| Formula | Space group | Functional | Volume of the conventional unit cell (9 atoms) [Å³] |
|---|---|---|---|
| Ge2Al2Se5 | #164 | rVV10 | 205.9 |